| Compound | Case | Functional | Donor level below the CBM (DD-RSH-CAM) [eV] | EA − E_VBM of the defect (DD-RSH-CAM) [eV] | Depth of the deepest CTL from the closest band edge (DD-RSH-CAM functional) [eV] |
|---|---|---|---|---|---|
| Zn2SiO4-IV | Li incorporated on the Zn sublattice (Li_Zn) | the study of a defect in DD-RSH-CAM (with r²SCAN's lattice and size correction) | 4.96 | 2.49 | 2.49 |